Calculated properties

Crystal & Space group & Method & Result \\
\hline
Se₈SiV₄ & F4̄3m, no. 216 & r2SCAN & unit cell volume 1078 Å³; number of atoms in the cell 52 \\
AsBeGaI & P3̄m1, no. 164 & HSE06+D3 & unit cell volume (Z = 2) 189.2 Å³ \\